First-principles data

r2SCAN run on hexagonal Zr5Sb4 (P63/mcm) finished: thermal expansion at 300 K (a) = 9.1 ppm/K, thermal expansion at 300 K (b) = 9.1 ppm/K, thermal expansion at 300 K (c) = 14.1 ppm/K
r2SCAN run on orthorhombic MnGa (Pnma) finished: volume = 14 Å³ per atom
EAM (force field) run on orthorhombic AlMo5 (Cmmm) finished: volume = 16 Å³ per atom
r²SCAN+U+rVV10 run on cubic Na6NiI8 (Fm-3m) finished: sizes of spin moments (with spin-orbit coupling, Ni) = 1.59 μB
PET-OMat-S+D3(BJ) (machine-learned potential) run on rhombohedral InAl7As5Sb3 (R3m) finished: lowest optical phonon at the zone centre (negative if imaginary) = 26.13 cm⁻¹
r2SCAN run on monoclinic CaV2TeO8 (C2/m) finished: energy above hull = 58 meV/atom, cohesive energy = 5.35 eV/atom, density = 3.72 g/cm³, formation energy with spin-orbit coupling = -2.313 eV/atom
r2SCAN run on LiUN2 (I41/amd), at 600 K finished: lattice thermal conductivity within one 100 nm grain (a) = 3.3 W/(m K), lattice thermal conductivity within one 100 nm grain (b) = 3.3 W/(m K), lattice thermal conductivity within one 100 nm grain (c) = 3.2 W/(m K)
r2SCAN run on β-thallium triborate finished: mean Bader charge (Tl) = 0.83 e, mean Bader charge (B) = 2.43 e, mean Bader charge (O) = -1.63 e
r2SCAN run on orthorhombic V12Rh3Si (Pmmm) (remark: metallic, and in good metals electrons carry most of the heat) finished: bulk over shear modulus = 2.02, longitudinal sound speed = 7.13 km/s, transverse sound speed = 3.89 km/s, mean sound speed = 4.34 km/s, Debye temperature = 547 K, minimum lattice thermal conductivity = 1.5 W/(m K)
r²SCAN+rVV10 run on monoclinic Rb6AuI5 (C2/m) finished: energy above hull = 23 meV/atom, cohesive energy = 2.78 eV/atom, density = 3.93 g/cm³, formation energy with spin-orbit coupling = -1.423 eV/atom
LDA run on tetragonal Ti2V2W2Zn (I4/mmm) finished: formation energy = -0.1 eV per atom
PBEsol run on Y5PtZn4 (P4/mmm), (101) surface, 3.5 Å film finished: surface energy = 1.4 J/m²
r²SCAN+rVV10 shifted to the HSE06 gap run on Na4BiH (C2/m) finished: refractive index at long wavelengths = 2.78, electronic permittivity = 7.74, refractive index at 589 nm = 3.46, birefringence at long wavelengths = 0.109, birefringence at 589 nm = 0.460, onset of direct absorption at 1 per μm = 1.43 eV
r2SCAN run on tetragonal Rb2CaMgSb2 (I4mm) finished: electron effective mass = 0.20 electron masses
r²SCAN, from the Fermi surface run on hexagonal Ta5S8 (P63/mmc) finished: mean plasma frequency = 1.32 eV
r2SCAN run on orthorhombic LaV3O9 (C2221) finished: vibrational free energy (50 K) = 72 meV/atom, vibrational free energy (100 K) = 69 meV/atom, vibrational free energy (200 K) = 57 meV/atom, vibrational free energy (298 K) = 37 meV/atom, vibrational free energy (600 K) = -58 meV/atom, vibrational free energy (1000 K) = -237 meV/atom
r2SCAN run on a-Sn0.7Nb0.3O2.15 on InP (remark: a learned potential made the glass; this method failed its lab check) finished: insulator density = 5.064 g/cm³, insulator's optical permittivity = 3.768
PET-OMAD-S (machine-learned potential) run on hexagonal ZnWN2 (P63/mmc) finished: formation energy = -0.4 eV per atom
PET-MAD-S 1.6 (machine-learned potential) run on rhombohedral In2Ga2Al3P7 (R3m) finished: volume = 22 Å³ per atom
r²SCAN+U run on orthorhombic BaNiF5 (P212121) finished: rms displacement along one axis at 0 K (Ba) = 0.038 Å, rms displacement along one axis at 0 K (Ni) = 0.039 Å, rms displacement along one axis at 0 K (F) = 0.064 Å
r2SCAN run on Ni0.746Rh0.254 (Fm-3m), configurationally random alloy finished: mean sizes of spin moments in atomic spheres (Ni) = 0.90 μB, mean sizes of spin moments in atomic spheres (Rh) = 0.82 μB
r²SCAN+rVV10 run on RbGe3P3 (Pmc21) finished: field gradient Vzz (Rb) = 6.30 ×10²¹ V/m², field gradient's asymmetry (Rb) = 0.91, quadrupole coupling size (Rb) = 20.3 MHz, highest NQR line (Rb) = 11.5 MHz
r²SCAN+rVV10 run on anti-Th3P4-type Tb4Bi3 finished: mean Bader charge (Tb) = 1.32 e, mean Bader charge (Bi) = -1.76 e
HSE06 run on trigonal Sn3Sb2Se6 (P-31m), sheared by +1.5% between the [11-20] and [0001] axes finished: computed band gap = 0.0 eV